At the r2SCAN shifted to the HSE06 gap level, Ge1 La1 O6 Sb1 in P312 shows a real part of the refractive index at 589 nm with the electric field perpendicular to c of 1.90 and a RI at 589 nm (along c) of 1.89.
At the r²SCAN level, Ca2 Fe1 N1 Pd1 in P4/mmm shows a volume of 18.1 Å³ per atom.
At the r²SCAN level, Bi1 O19 Ta7 in P-6c2 (for T = 300 K) shows a κph of 1.6 W/(m·K), an isotope-pure lattice thermal conductivity (LTC) of 1.6 W/(m·K), a lattice thermal conductivity at a crystallite size of 100 nm of 1.5 W/(m·K), a lattice component of thermal diffusivity of 0.63 mm²/s and a constant-volume heat capacity of 2.51 MJ/(m³ K).
According to LC-ωPBE, Li3LaBi2 in P-3m1 has a lowest optical-branch frequency at the BZ center (negative for an imaginary mode) of 68.87 cm^-1.
At the r2SCAN+rVV10 level, C18H22CuN4O8S2 in P-1 shows an elastic constant C44 of 10.0 GPa, an elastic constant C55 of 22.6 GPa, an elastic constant C66 of 13.5 GPa, an elastic constant C14 of -8.0 GPa, an elastic constant C15 of -10.4 GPa and an elastic constant C16 of 8.4 GPa.
According to GGA-PBEsol, the Au2 Ga2 Sn1(0001) surface in P6_3/mmc (thickness t = 19.1 Å) (remark: doubtful) has a DOS within ~0.2 eV of EF of 0.350 states/eV per atom.
According to r2SCAN+rVV10, RaEuTe2 in R-3m has a site-resolved magnetic moment (Eu) of 6.91 Bohr magnetons and a site-resolved magnetic moment (Te) of -0.04 Bohr magnetons.
At the PBEsol+DMFT level, the neutral point defect V_Ti (site 3 of 3) in Cr2 N6 Nb1 Ti3 in P3m1 (48-atom supercell) shows a largest paramagnetic-state d-shell local moment at long times of 2.626 Bohr magnetons and a maximum instantaneous local moment of a d shell of 2.909 Bohr magnetons.
According to HSE06 + SOC, holes in SrCaGeS4 in P21/m has an absolute Seebeck coefficient S(T = 900 K) at doping level N = 1e+18 cm⁻³ of 687 μV/K, an absolute Seebeck coefficient S(T = 900 K) at doping level N = 1e+19 cm⁻³ of 489 μV/K, an absolute Seebeck coefficient S(T = 900 K) at doping level N = 1e+20 cm⁻³ of 292 μV/K and an absolute Seebeck coefficient S(T = 900 K) at doping level N = 1e+21 cm⁻³ of 105 μV/K.
According to r2SCAN+rVV10, C8H6F3N5O2 in P-1 has an average Bader volume of C of 8.2 Å^3, an average Bader volume of H of 4.3 Å^3, an average Bader volume of O of 17.3 Å^3, an average Bader volume of N of 13.4 Å^3 and an average Bader volume of F of 14.5 Å^3.
According to r²SCAN, GdFeO3-type monostrontium ruthenate (for T = 300 K) has a cubic anharmonic force as a percentage of the harmonic force at classical thermal displacements of 17, a 4ph percentage of the scattering rate of heat-carrying modes of 12 and a coherence contribution to lattice thermal conductivity in percent of 10.
At the r²SCAN level, Al1 Ge6 Si1 Ti4 in I-4m2 shows a calculated band gap of 0.00 eV.